Calculated properties

Nb-Ni compound Nb₃Ni₂ (I4/mmm, No. 139) | PET-OMat-S (machine-learned potential) | volume of the conventional unit cell: 151.9 Å³ | number of atoms in the cell: 10 | volume per atom: 15.19 Å³
PdPtSe2 (R3m) | optB88-vdW | volume of the conventional unit cell (hexagonal axes): 246.8 Å³ | number of atoms in the cell: 12 | volume per atom: 20.56 Å³
Nb-V-Rh compound Nb₄VRh₅ (P4/mmm, No. 123) | GAM | unit cell volume (10 atoms): 155.6 Å³
K2NiF4-type Rb₂MgF₄ | PBE0 | unit-cell volume (Z = 2): 231.2 Å³
In₅N₂AsSb₂ (R3m, No. 160) | HSE06 | cell volume (hexagonal axes): 749.6 Å³ | number of formula units Z: 3
LaCuS2 (Pnma) | HSE06 | volume of the conventional unit cell (Z = 4): 378.0 Å³ | volume per atom: 23.63 Å³
Ge5SSe2Te2 (R3m) | PBEsol | unit cell volume (hexagonal axes): 690.1 Å³ | number of atoms in the cell: 30
Y2ScAlO6 (R-3) | PBEsol | unit cell volume (hexagonal axes, Z = 3): 337.5 Å³ | volume per atom: 11.25 Å³